Simulation summary

half-Heusler TaRhSn by GW (G0W0 from r2SCAN) → calculated direct band gap 1.81 eV, Z factor at the valence band edge 0.76, quasiparticle weight at the conduction band minimum 0.75, bandgap calculated with spin–orbit coupling (SOC) 1.23 eV, calculated E_g^dir (with SOC) 1.58 eV
monoclinic CaB2S3O13 (P21/m) by DFT-HSE06 → calculated direct band gap 8.62 eV, bandgap calculated with spin–orbit coupling (SOC) 8.58 eV
rhombohedral BaBiO3 (R-3) by DFT-HSE06 → calculated direct band gap 2.44 eV
orthorhombic HoAcO3 (Pnma) by DFT-HSE06 (remark: 4f levels left out) → calculated direct band gap 5.91 eV, bandgap calculated with spin–orbit coupling (SOC) 5.77 eV, calculated E_g^dir (with SOC) 5.85 eV
tetragonal Sr2MgH4F2 (I4/mmm) by DFT-HSE06 → calculated direct band gap 2.72 eV
Cs2RbGe2Cl7 (C2/m) by DFT-HSE06 → calculated direct band gap 2.59 eV, bandgap calculated with spin–orbit coupling (SOC) 2.52 eV
triclinic ZnFeO3 (P-1) by DFT-HSE06 → calculated direct band gap 2.08 eV
hexagonal WBO3 (P6322) by r2SCAN+U → calculated direct band gap 3.62 eV, bandgap calculated with spin–orbit coupling (SOC) 3.36 eV
C10H26Co3N4O20P4 (P-1) by r2SCAN+U+rVV10 → calculated direct band gap 3.68 eV
monoclinic PmDyO2Se (P21/m) by DFT-r2SCAN (remark: 4f levels left out) → calculated direct band gap 3.37 eV
monoclinic Li3LuBr6 (C2/c) by DFT-HSE06 → calculated direct band gap 5.76 eV, bandgap calculated with spin–orbit coupling (SOC) 5.47 eV, calculated E_g^dir (with SOC) 5.71 eV
WOTe7Br5 (Pcca) by r2SCAN+rVV10 → calculated direct band gap 0.58 eV, bandgap calculated with spin–orbit coupling (SOC) 0.54 eV
RaSrTi2O6 (I4mm) by DFT-HSE06 → calculated direct band gap 3.44 eV, bandgap calculated with spin–orbit coupling (SOC) 3.44 eV, ρ_calc 6.53 g cm⁻³, decomposition energy (negative if stable) 32 meV/atom
rhombohedral TiTaO3F3 (R3) by DFT-HSE06 → calculated direct band gap 4.45 eV
elpasolite K2LiScF6 (Fm-3m) by DFT-HSE06 → calculated direct band gap 9.48 eV, bandgap calculated with spin–orbit coupling (SOC) 9.46 eV
rhombohedral La6AmO12 (R-3) by DFT-HSE06 → calculated direct band gap 1.99 eV
monoclinic Ca2Al3Si3O13 (P21/m) by DFT-HSE06 → calculated direct band gap 1.83 eV
triclinic C30H28N2NiS4 (P-1) by DFT-HSE06 → calculated direct band gap 3.62 eV, bandgap calculated with spin–orbit coupling (SOC) 3.58 eV
C5H9NO6P2S (P-1) by DFT-HSE06 → calculated direct band gap 4.89 eV, bandgap calculated with spin–orbit coupling (SOC) 4.83 eV
triclinic Tl3MnBr6 (P-1) by r2SCAN+U+rVV10 → calculated direct band gap 0.19 eV, bandgap calculated with spin–orbit coupling (SOC) 0.19 eV
monoclinic RbVS2 (C2/c) by DFT-HSE06 → calculated direct band gap 2.02 eV
monoclinic CaZr(PO4)2 (C2/m) by DFT-HSE06 → calculated direct band gap 5.54 eV, bandgap calculated with spin–orbit coupling (SOC) 5.54 eV
monoclinic ZnBe2Se3 (Cc) by DFT-HSE06 → calculated direct band gap 3.81 eV
rhombohedral Am2Zr7O16 (R-3) by DFT-HSE06 → calculated direct band gap 1.27 eV